Computed values

Cu3AgNi [Cm] was studied in PBEsol, where its cell volume (10 atoms) equals 121.7 Å³.
Within r2SCAN, CuCoSb2 [P-3m1] is found to have a cell volume (4 atoms) of 71.36 Å³.
Nb2Ta6Sc [P-3m1] was studied in PBEsol, where its cell volume (Z = 1) equals 162.3 Å³.
copper indium selenide [P-4m2] was studied in PET-OMat-S (machine-learned potential), where its cell volume (4 atoms) equals 101.4 Å³.
Within r2SCAN, tau-phase Co21U2B6 is found to have a cell volume (Z = 4) of 1176 Å³.
Pb4Rh2Mn [P4/mmm] was studied in PBEsol (remark: not the ground state), where its cell volume (Z = 1) equals 147.6 Å³ and its volume per atom equals 21.09 Å³.
KEuGeS4 [P21] was studied in revPBE+D3, where its cell volume equals 346.6 Å³ and its number of atoms in the cell equals 14.
Within TM, NbTiGe4 [F222] is found to have a cell volume of 375.1 Å³, a number of formula units Z of 4 and a volume per atom of 15.63 Å³.
Within r2SCAN, ZnCuAgCl4 [Pc] is found to have a cell volume (Z = 2) of 337.5 Å³ and a volume per atom of 24.11 Å³.
L12 CrPt3 [Pm-3m] was studied in r2SCAN, where its cell volume (Z = 1) equals 59.32 Å³.
PtPd3Si4 [Pm] was studied in r2SCAN, where its cell volume (Z = 1) equals 118.8 Å³.
carborundum [P3m1] was studied in PBE, where its cell volume (Z = 6) equals 128.5 Å³ and its volume per atom equals 10.71 Å³.
BiPb2Sr [P4/mmm] was studied in r2SCAN, where its cell volume equals 127.3 Å³ and its number of formula units Z equals 1.
Within r2SCAN, YMnAl [Amm2] is found to have a cell volume (30 atoms) of 638.4 Å³.
Li2Au [Fm-3m] was studied in r2SCAN, where its cell volume (12 atoms) equals 227.6 Å³.
Within r2SCAN+rVV10, Sn3SrSe4 [Pm] is found to have a cell volume (8 atoms) of 221.8 Å³.
AgAl [R-3m] was studied in MACE-MPA-0 (machine-learned potential), where its cell volume (hexagonal axes, 6 atoms) equals 101.1 Å³.
Within PET-MAD-S 1.6 (machine-learned potential), HfZr3CN3 [Amm2] is found to have a cell volume of 196.1 Å³ and a number of formula units Z of 2.
Within r2SCAN+U, PdCoLa2O6 [P21/c] is found to have a cell volume of 249.0 Å³ and a number of formula units Z of 2.
Within r2SCAN, Cr15MnBi3Ag4SrO56 [P1] is found to have a cell volume (80 atoms) of 1177 Å³ and a volume per atom of 14.71 Å³.
Hf2MgCaO6 [Imm2] was studied in MACE-MPA-0 (machine-learned potential), where its cell volume (Z = 2) equals 249.7 Å³ and its volume per atom equals 12.48 Å³.
Within r2SCAN, Ir2WNb [P4/mmm] is found to have a cell volume of 61.36 Å³, a number of formula units Z of 1 and a volume per atom of 15.34 Å³.
Within LDA, B2NP [P-3m1] is found to have a cell volume of 83.68 Å³ and a number of formula units Z of 2.
Within LDA, Cd4ZnS3Se2 [Imm2] is found to have a cell volume of 487.0 Å³, a number of atoms in the cell of 20 and a volume per atom of 24.35 Å³.
FeZnAg2O4 [P2/m] was studied in r2SCAN+U, where its cell volume equals 98.24 Å³ and its number of atoms in the cell equals 8.
LaCdPSe [R-3m] was studied in r2SCAN (remark: doubtful: two programs disagree under PBEsol), where its cell volume (hexagonal axes, 24 atoms) equals 673.7 Å³.
OsOBr2 [Immm] was studied in r2SCAN+D3(BJ), where its cell volume equals 167.5 Å³, its number of formula units Z equals 2 and its volume per atom equals 20.94 Å³.
Within MEAM (force field), Pt7Ti [I4/mmm] is found to have a cell volume of 242.8 Å³ and a number of atoms in the cell of 16.
Within RPBE, CsCl-type ruthenium monosilicide is found to have a cell volume of 25.63 Å³ and a number of atoms in the cell of 2.
Within HSE12, TaNb2V2 [Cmcm] (remark: doubtful: it relaxed to a cell whose proportions differ from the given one's by over 8%) is found to have a cell volume of 321.8 Å³, a number of atoms in the cell of 20 and a volume per atom of 16.09 Å³.
CuRu2 [P4/mmm] was studied in PBEsol, where its cell volume equals 44.56 Å³ and its number of atoms in the cell equals 3.
In3SbAs2 [P3m1] was studied in PBE, where its cell volume equals 189.5 Å³ and its number of atoms in the cell equals 6.